At the r2SCAN level, NiRhPtGe [Fmmm, orthorhombic] shows a DOS(EF) of 0.47 per eV per atom.
According to HSE06, VOF2 [C2, monoclinic] has a max abs(m) in V atomic spheres of 0.77 μB and a max abs(m) in O atomic spheres of 0.13 μB.
According to r2SCAN, La6C2O3N [C2/m] has a ħω_p (intraband, unscreened) of 3.11 eV, a minimum unscreened plasma energy over polarizations of 3.01 eV, a lowest plasmon energy of 11.55 eV, a percentage of solar radiation absorbed by an opaque slab of 71 %, a visible light transmission (VLT) through a 10 nm film of 65 % and a width of the hyperbolic region of 0.00 eV.
At the r2SCAN level, AgPtO2 [P2/m, monoclinic] (300 K) shows a phonon thermal conductivity along the a axis of 3.7 W m-1 K-1, a lattice thermal conductivity κl in the b direction of 18 W m-1 K-1 and a lattice part of the thermal conductivity along c of 7.1 W m-1 K-1.